AuCuGa<sub>2</sub>TeSe<sub>3</sub> (space group Cm) / HISS / unit cell volume: 387.2 Å³ / number of atoms in the cell: 16
WMoS<sub>3</sub>Se (space group P2/m) / HSE06+D3 / cell volume: 221.1 Å³ / number of formula units Z: 2